Simulation summary

## rock-salt RbI
LDA results
cell volume: 358.8 Å³
number of atoms in the cell: 8

## wurtzite InN in P63mc
PBE+D4 results
cell volume: 63.69 Å³
number of atoms in the cell: 4